Calculated properties

Compound  Space group  Functional  Result
FeSc6Te2  P-62m, #189  r2SCAN  mean atomic volume 22.0 A^3/atom
GaNH3F3  Aem2, #39  r2SCAN+rVV10  Δa/a (%) per 1% ΔV/V 0.19; axial strain εb (%) at a volume strain of 1% 0.15; axial strain εc (%) at a volume strain of 1% 0.66